| compound | symmetry | system | method | median free path (heat carriers) [nm] | median speed (heat carriers) [km/s] | median lifetime (heat carriers) [ps] |
|---|---|---|---|---|---|---|
| dolomite-type SrSnB2O6 | - | T = 300 K | r2SCAN meta-GGA | 42 | 3.0 | 11 |
| GaRbSbH | P3m1, No. 156 | T = 300 K | r2SCAN+rVV10 | 15 | 1.8 | 8.2 |
| calcium manganese pyrophosphate (CaMnP2O7) | P-1, No. 2 | T = 600 K | r2SCAN+U | 2.4 | 2.8 | 0.93 |
| Hf2La2O5Te2 | I4/mmm, No. 139 | T = 600 K | r2SCAN+rVV10 | 18 | 2.2 | 8.0 |
| orthorhombic antiperovskite Sr3SiO | - | T = 300 K | r2SCAN+rVV10 | 7.7 | 2.1 | 4.5 |
| Heusler Co2FeGe | Fm-3m | at 600 K | r2SCAN meta-GGA | 9.2 | 2.5 | 3.7 |
| MgTeO4 | P2_1/c, No. 14 | T = 600 K | r2SCAN meta-GGA | 21 | 4.0 | 4.9 |
| ThK2SeS2 | C2/m, No. 12 | T = 600 K | r2SCAN+rVV10 | 9.8 | 1.9 | 4.7 |